DFT results

YRhNpO6 (P-31c) by DFT (r2SCAN) => total magnetic moment 1.00 μB per formula unit
CoFeBi2O8 (Cmmm) by hybrid DFT (HSE06) (remark: another spin order may be lower) => total magnetic moment 4.91 μB per formula unit
Cu2Si3P5 (Cm) by DFT (r2SCAN) => total magnetic moment per formula unit 0.00 μB
HfRuGa (P-62m) by DFT (r2SCAN) => net moment per formula unit 0.00 μB